First-principles data

r2SCAN+U and HSE06 predicts that GaVO3 [Cmcm] has a frequency of the strongest IR mode of 411 cm^-1, a maximum IR mode intensity of 959 km/mol, a summed IR intensity ΣI_IR of 3547 km/mol and a max. polar LO freq. of 774 cm^-1.
DFT (r2SCAN) predicts that Zn₃TeS₂ [Cc] has a frequency of the strongest IR mode of 258 cm^-1, a maximum IR mode intensity of 372 km/mol, a summed IR intensity ΣI_IR of 1560 km/mol and a max. polar LO freq. of 330 cm^-1.
DFT (r2SCAN) predicts that Cr₂Bi₆O₁₅ [Ccc2] has a frequency of the strongest IR mode of 518 cm^-1, a maximum IR mode intensity of 1878 km/mol, a summed IR intensity ΣI_IR of 20937 km/mol and a max. polar LO freq. of 978 cm^-1.
r2SCAN+rVV10 and r2SCAN gives AgZnGaSe3 [Cm] a frequency of the strongest IR mode of 204 cm^-1, a maximum IR mode intensity of 215 km/mol, a summed IR intensity ΣI_IR of 997 km/mol and a max. polar LO freq. of 289 cm^-1.
DFT (r2SCAN) gives CsK2PdF5 [P4/mbm] a frequency of the strongest IR mode of 541 cm^-1, a maximum IR mode intensity of 309 km/mol, a summed IR intensity ΣI_IR of 1316 km/mol and a max. polar LO freq. of 570 cm^-1.
DFT (r2SCAN) gives anorthite (CaAl2Si2O8) [P-1] a frequency of the strongest IR mode of 897 cm^-1, a maximum IR mode intensity of 1121 km/mol, a summed IR intensity ΣI_IR of 8830 km/mol and a max. polar LO freq. of 1197 cm^-1.
DFT (r2SCAN) gives RbBi(SCN)4 [P21212] a frequency of the strongest IR mode of 2051 cm^-1, a maximum IR mode intensity of 5219 km/mol, a summed IR intensity ΣI_IR of 12674 km/mol and a max. polar LO freq. of 2107 cm^-1.
r2SCAN+rVV10 and r2SCAN predicts that Al₂GeTe₄ [I4̄] has a frequency of the strongest IR mode of 316 cm^-1, a maximum IR mode intensity of 572 km/mol, a summed IR intensity ΣI_IR of 1892 km/mol and a max. polar LO freq. of 329 cm^-1.
r2SCAN+U and HSE06 predicts that HfVSi2O7 [C2] has a frequency of the strongest IR mode of 902 cm^-1, a maximum IR mode intensity of 2150 km/mol, a summed IR intensity ΣI_IR of 9531 km/mol and a max. polar LO freq. of 1252 cm^-1.
DFT (r2SCAN) predicts that Zn₄SeS₃ [P4̄3m] has a frequency of the strongest IR mode of 278 cm^-1, a maximum IR mode intensity of 1471 km/mol, a summed IR intensity ΣI_IR of 2017 km/mol and a max. polar LO freq. of 331 cm^-1.
DFT (r2SCAN) gives Cs₂LiCoC₆N₆ [Fm3̄m] a frequency of the strongest IR mode of 320 cm^-1, a maximum IR mode intensity of 954 km/mol, a summed IR intensity ΣI_IR of 2315 km/mol and a max. polar LO freq. of 2193 cm^-1.
DFT (r2SCAN) predicts that InCuSrS₃ [P2₁/m] has a frequency of the strongest IR mode of 189 cm^-1, a maximum IR mode intensity of 551 km/mol, a summed IR intensity ΣI_IR of 2120 km/mol and a max. polar LO freq. of 305 cm^-1.
r2SCAN+rVV10 and r2SCAN predicts that Mg3Si2O5(OH)4 [P31m] has a frequency of the strongest IR mode of 434 cm^-1, a maximum IR mode intensity of 2605 km/mol, a summed IR intensity ΣI_IR of 10247 km/mol and a max. polar LO freq. of 3851 cm^-1.
r2SCAN+U and HSE06 gives BaVP₂O₈ [C2/m] a frequency of the strongest IR mode of 927 cm^-1, a maximum IR mode intensity of 3855 km/mol, a summed IR intensity ΣI_IR of 14418 km/mol and a max. polar LO freq. of 1176 cm^-1.
r2SCAN+rVV10 and r2SCAN gives B1 calcium monotelluride a frequency of the strongest IR mode of 163 cm^-1, a maximum IR mode intensity of 533 km/mol, a summed IR intensity ΣI_IR of 533 km/mol and a max. polar LO freq. of 224 cm^-1.
r2SCAN+U and HSE06 predicts that MoAl₂F₉ [P3̄m1] has a frequency of the strongest IR mode of 614 cm^-1, a maximum IR mode intensity of 2102 km/mol, a summed IR intensity ΣI_IR of 4731 km/mol and a max. polar LO freq. of 768 cm^-1.
DFT (r2SCAN) predicts that cubic indium zinc sulfide has a frequency of the strongest IR mode of 216 cm^-1, a maximum IR mode intensity of 2218 km/mol, a summed IR intensity ΣI_IR of 2944 km/mol and a max. polar LO freq. of 335 cm^-1.
DFT (r2SCAN) gives RhAgF₄ [C2/c] a frequency of the strongest IR mode of 478 cm^-1, a maximum IR mode intensity of 308 km/mol, a summed IR intensity ΣI_IR of 1168 km/mol and a max. polar LO freq. of 582 cm^-1.
DFT (r2SCAN) gives CuYSe₂ [C2/m] a frequency of the strongest IR mode of 161 cm^-1, a maximum IR mode intensity of 293 km/mol, a summed IR intensity ΣI_IR of 914 km/mol and a max. polar LO freq. of 236 cm^-1.
PBEsol+U predicts that V₂SiO₅ [Fddd] has a frequency of the strongest IR mode of 909 cm^-1, a maximum IR mode intensity of 1571 km/mol, a summed IR intensity ΣI_IR of 7990 km/mol and a max. polar LO freq. of 1027 cm^-1.
DFT (r2SCAN) predicts that Bi₂TeO₆ [P2₁/c] has a frequency of the strongest IR mode of 460 cm^-1, a maximum IR mode intensity of 902 km/mol, a summed IR intensity ΣI_IR of 7090 km/mol and a max. polar LO freq. of 702 cm^-1.
DFT (r2SCAN) gives Al₂SrAs₂O₇ [R32] a frequency of the strongest IR mode of 709 cm^-1, a maximum IR mode intensity of 2970 km/mol, a summed IR intensity ΣI_IR of 7127 km/mol and a max. polar LO freq. of 1087 cm^-1.
r2SCAN and HSE06 predicts that CuSr₂Si₂O₇ [P4̄2₁m] has a frequency of the strongest IR mode of 902 cm^-1, a maximum IR mode intensity of 2184 km/mol, a summed IR intensity ΣI_IR of 7776 km/mol and a max. polar LO freq. of 1070 cm^-1.